Calculations on C2H8AgClN2O4 (P21/c, no. 14) with r2SCAN+rVV10 shifted to the HSE06 gap yield a direct absorption edge (α = 1 μm⁻¹) of 5.25 eV, a calculated absorption onset energy minus bandgap of 0.11 eV, a direct absorption edge (α = 10 μm⁻¹) of 5.55 eV, an α_direct at λ = 589 nm of 0.00 per μm and an ideal solar cell efficiency for a 0.5 μm thick absorber with direct absorption only of 0.0 %.